First-principles data

Y4In2O9 in P21/c by r²SCAN -> compression modulus 87 GPa
Pt2CsSe3 in R-3m by r2SCAN with spin–orbit coupling (remark: The undoped crystal's own electrons and holes change the coefficient by 10 μV/K or more up to 10¹⁹ per cm³ at 900 K, and the second set's often at heavier doping and lower temperature too. Those values, of which some even have their sign reversed, hang on the gap, and on giving electrons and holes the same relaxation time. r2SCAN usually makes a gap too narrow. HSE06 gives these bands a gap of 1.59 eV) -> intrinsic σ/τ along the a axis at 600 K 0.00084 ×10¹⁸ per Ω m s, intrinsic σ/τ along the a axis at 900 K 0.042 ×10¹⁸ per Ω m s, ratio of c-axis electrical conductivity to relaxation time at 600 K without doping 0.00032 ×10¹⁸ per Ω m s, ratio of c-axis electrical conductivity to relaxation time at 900 K without doping 0.014 ×10¹⁸ per Ω m s
Nb3Se in Pm-3n by PBEsol+DMFT -> long-time d-shell moment in the paramagnet (maximum over sites) 0.061 μ_B, largest instantaneous d-shell magnetic moment 1.721 μ_B, quasiparticle mass enhancement 1.083
CsHf12In3Bi3 in P-3m1 by r2SCAN+rVV10 -> ρ 11.43 g/cm^3, energy relative to competing phases 4 meV/atom, E_coh 5.34 eV per atom, density of states at the Fermi energy 0.67 per eV per atom